| Formula | Symmetry | Method | C11 [GPa] | C12 [GPa] | C13 [GPa] | C33 [GPa] | C44 [GPa] | C14 [GPa] |
|---|---|---|---|---|---|---|---|---|
| La3As2Se | P-3m1 | r²SCAN+rVV10 | 128 | 38.5 | 53.4 | 109 | 59.1 | 21.7 |